Within r2SCAN+U, CsTl₂CeBr₆ [#14] is found to have a saturation magnetisation μ_0M_s of 0.028 T.
Within r2SCAN, MnCuAu₂ [#59] is found to have a saturation magnetisation μ_0M_s of 0.82 T and a DOS spin polarization at E_F of -23 %.
C₄H₄CoN₂O₁₀V₄ [#11] was studied in r2SCAN+rVV10, where its saturation magnetisation μ_0M_s equals 0.21 T.
Mn₂IrBr₈ [#12] was studied in r2SCAN+U+rVV10, where its saturation magnetisation μ_0M_s equals 0.35 T and its DOS spin polarization at E_F equals 100 %.
RbNpVBr₆ [#163] was studied in r2SCAN+U, where its saturation magnetisation μ_0M_s equals 0.24 T.
K₃CaNp₂O₉ [#156] was studied in r2SCAN+U, where its saturation magnetisation μ_0M_s equals 0.050 T.
Within r2SCAN+U+rVV10, K₃MnIn₃Br₈ [#166] is found to have a saturation magnetisation μ_0M_s of 0.11 T.
MoFeNi₂ [#119] was studied in r2SCAN, where its saturation magnetisation μ_0M_s equals 0.25 T and its DOS spin polarization at E_F equals -48 %.